DFT results

Compound  Symmetry  Method  Result
Ti4In3Al  P4/mmm  DFT (r2SCAN)  nearest neighbours (Ti–Al) 2.81 Å; nearest neighbours (In–In) 2.94 Å; nearest neighbours (Ti–Ti) 2.94 Å
Fe₇InN₂  Fm3̄m  DFT (r2SCAN)  nearest neighbours (Fe–N) 1.92 Å; nearest neighbours (Fe–Fe) 2.72 Å; nearest neighbours (Fe–In) 2.72 Å